[r2SCAN+SOC] Mo3NbN4 [P-6m2]: volume of the unit cell (Z = 1) = 81.61 Å³
[r2SCAN+U] Fe2Co2Sr5O11 [C2/m]: conventional cell volume (40 atoms) = 534.4 Å³, volume per atom = 13.36 Å³